DFT results

Calculations on MnO2 [P42nm] with PBE yield a unit-cell volume of 56.53 Å³ and a number of formula units Z of 2.
With r²SCAN+rVV10, we obtain for orthorhombic Ac3MgIr [Pnma] a unit-cell volume of 761.4 Å³, a number of atoms in the cell of 20 and a volume per atom of 38.07 Å³.
With rev-vdW-DF2, we obtain for tetragonal Cu2ZnSnO4 [P4mm] a unit-cell volume (Z = 1) of 115.9 Å³ and a volume per atom of 14.49 Å³.
Calculations on rhombohedral La6Ru2RhPt [R3] with r²SCAN yield a unit-cell volume (hexagonal axes, Z = 3) of 885.0 Å³.